Formula	Space group	Method	Result
CaAgGa2	Cmcm	DFT-r2SCAN	states at the Fermi level per eV per atom of its element (Ca 3d) 0.27; states at the Fermi level per eV per atom of its element (Ag 4d) 0.048; states at the Fermi level per eV per atom of its element (Ga 4s) 0.041; states at the Fermi level per eV per atom of its element (Ga 4p) 0.31
Tl3MnHf2Se6	C2/m	r2SCAN+rVV10	states at the Fermi level per eV per atom of its element (Tl 6s) 0.027; states at the Fermi level per eV per atom of its element (Tl 6p) 0.67; states at the Fermi level per eV per atom of its element (Mn 3d) 0.14; states at the Fermi level per eV per atom of its element (Hf 5d) 0.38; states at the Fermi level per eV per atom of its element (Se 4p) 0.058
Ni6SnGe	P4/mmm	DFT-r2SCAN	states at the Fermi level per eV per atom of its element (Ni 3d) 0.62; states at the Fermi level per eV per atom of its element (Sn 5s) 0.009; states at the Fermi level per eV per atom of its element (Sn 5p) 0.061; states at the Fermi level per eV per atom of its element (Ge 4s) 0.001; states at the Fermi level per eV per atom of its element (Ge 4p) 0.060
AuGaAl	F-43m	DFT-r2SCAN	states at the Fermi level per eV per atom of its element (Au 5d) 0.056; states at the Fermi level per eV per atom of its element (Ga 4s) 0.050; states at the Fermi level per eV per atom of its element (Ga 4p) 0.34; states at the Fermi level per eV per atom of its element (Al 3p) 0.27
La2CuGeN	P21/m	DFT-r2SCAN	states at the Fermi level per eV per atom of its element (La 5d) 0.55; states at the Fermi level per eV per atom of its element (La 4f) 0.040; states at the Fermi level per eV per atom of its element (Cu 3d) 0.094; states at the Fermi level per eV per atom of its element (Ge 4s) 0.006; states at the Fermi level per eV per atom of its element (Ge 4p) 0.27; states at the Fermi level per eV per atom of its element (N 2p) 0.059
CaYPtGa	Amm2	DFT-r2SCAN	states at the Fermi level per eV per atom of its element (Ca 3d) 0.37; states at the Fermi level per eV per atom of its element (Y 4d) 0.75; states at the Fermi level per eV per atom of its element (Pt 5d) 0.20; states at the Fermi level per eV per atom of its element (Ga 4s) 0.028; states at the Fermi level per eV per atom of its element (Ga 4p) 0.91
ordered W0.75Mo2.25Ge	Pm	DFT-r2SCAN	states at the Fermi level per eV per atom of its element (W 5d) 0.48; states at the Fermi level per eV per atom of its element (Mo 4d) 0.57; states at the Fermi level per eV per atom of its element (Ge 4s) 0.009; states at the Fermi level per eV per atom of its element (Ge 4p) 0.10
La7Ir5In6Ge3	P-6	DFT-r2SCAN	states at the Fermi level per eV per atom of its element (Ge 4p) 0.61
Sc8As3PSe3	R-3m	DFT-r2SCAN	states at the Fermi level per eV per atom of its element (Sc 3d) 0.79; states at the Fermi level per eV per atom of its element (As 4s) 0.003; states at the Fermi level per eV per atom of its element (As 4p) 0.072; states at the Fermi level per eV per atom of its element (P 3p) 0.028; states at the Fermi level per eV per atom of its element (Se 4p) 0.068
Sc3RhIn2GaGe2	Amm2	DFT-r2SCAN	states at the Fermi level per eV per atom of its element (Ge 4s) 0.016; states at the Fermi level per eV per atom of its element (Ge 4p) 0.066
IrPdZnGa	P4mm	DFT-r2SCAN	states at the Fermi level per eV per atom of its element (Ir 5d) 0.25; states at the Fermi level per eV per atom of its element (Pd 4d) 0.20; states at the Fermi level per eV per atom of its element (Zn 3d) 0.008; states at the Fermi level per eV per atom of its element (Ga 4s) 0.038; states at the Fermi level per eV per atom of its element (Ga 4p) 0.21
CeRhC2	P43	DFT-r2SCAN	states at the Fermi level per eV per atom of its element (Ce 5d) 0.060; states at the Fermi level per eV per atom of its element (Ce 4f) 0.85; states at the Fermi level per eV per atom of its element (Rh 4d) 0.056; states at the Fermi level per eV per atom of its element (C 2p) 0.015